First-principles data

- TiHfCr (space group Imma): r2SCAN formation energy 0.2 eV/atom
- Ca₅Rh₂Ag₂ (space group Cmce): r2SCAN formation energy -0.3 eV/atom
- SnSbTe (space group P-3m1): r2SCAN+rVV10 formation energy -0.1 eV/atom
- CaNbWO6 (space group Pc): r2SCAN+U formation energy -2.8 eV/atom
- Hf7SiC2N2 (space group Pmm2): HSE06 (remark: doubtful: it includes the strain energy of another functional's geometry) formation energy -0.8 eV/atom
- YNi2B2C (space group I4/mmm): LDA (remark: doubtful: it includes the strain energy of another functional's geometry) formation energy -0.6 eV/atom
- Y₅Al₂Sn (space group I4/mcm): r2SCAN formation energy -0.5 eV/atom
- ordered InSb₀.₇₅P₀.₂₅ (space group I-42m): r2SCAN+rVV10 formation energy -0.2 eV/atom
- CaZrAl₄ (space group F-43m): r2SCAN formation energy -0.4 eV/atom
- Zr₂SnP (space group P6₃/mmc): N12 formation energy -1.1 eV/atom
- Sc4RuAg3 (space group P4/mmm): HSE06 formation energy -0.4 eV/atom
- Cu₂Al₂S₃Te (space group C2): LDA formation energy -0.7 eV/atom
- K₂PrZr(PO₄)₃ (space group P2₁3): r2SCAN formation energy -2.9 eV/atom
- HfRhIrSn (space group I-4m2): r2SCAN formation energy -0.8 eV/atom
- RaSe₃ (space group P-42₁m): r2SCAN+rVV10 formation energy -1.2 eV/atom
- Be₂BPN₄ (space group I-4): HSE06 formation energy -1.1 eV/atom
- C₁₂H₁₅ClN₂OS (space group P-1): r2SCAN+rVV10 formation energy -0.1 eV/atom
- La2ScAu3Ge4 (space group P-4m2): r2SCAN formation energy -0.7 eV/atom
- V₁₅Ru (space group Pm-3m): r2SCAN formation energy -0.1 eV/atom
- Ta3TeCl7 (space group P-3m1): r2SCAN+rVV10 formation energy -1.5 eV/atom
- Pt₂RhSb (space group P4/mmm): r2SCAN formation energy -0.2 eV/atom
- EuTiO₃Cl (space group C2/m): r2SCAN formation energy -3.1 eV/atom
- MgPb4SSe4 (space group I4/m): PET-OMAD-S (machine-learned potential) formation energy -0.7 eV/atom
- Ag5Au3S4 (space group P1): r2SCAN formation energy -0.1 eV/atom